Calculated properties

r2SCAN predicts that Fe6Zn2C [P4/mmm] has a maximum local moment m_max of 2.85 Bohr magnetons, a μ_0M_s of 1.67 T, a Fermi-level spin polarization magnitude of 40 % and an energy of the lowest non-ferromagnetic order relative to the ferromagnetic state of 40 meV per magnetic atom.